Calculated properties

compound  symmetry  functional  result
Cs2Po  P4/nmm, tetragonal  r²SCAN+rVV10  unit cell volume 329.1 Å³; number of formula units Z 2; volume per atom 54.85 Å³
HoMgNi  P-62m  r²SCAN  conventional cell volume (9 atoms) 175.9 Å³